First-principles data

Mo2CuAl in P4/mmm, on the lattice of Ti2CuAl | HSE03 | lowest optical phonon at the zone centre (negative if imaginary) 121.8 cm⁻¹
YbGa4Ge2 in I4cm | r²SCAN | density 7.18 g/cm³
rhombohedral Ba3LaInS6 in R-3c, no. 167 | r2SCAN+rVV10 | electron density of states mass 0.50 m_e | effective density of conduction states at 300 K 8.9e+18 per cm³ | distance to the next conduction band 0.19 eV | hole mass 2.1 m_e | hole density of states mass 5.7 m_e | effective density of valence states at 300 K 3.4e+20 per cm³
rhombohedral CaScMg2Au4 in R-3m, no. 166 | r²SCAN | states at the Fermi level per eV per atom of its element (Ca 3d) 0.55 | states at the Fermi level per eV per atom of its element (Sc 3d) 1.35 | states at the Fermi level per eV per atom of its element (Au 5d) 0.065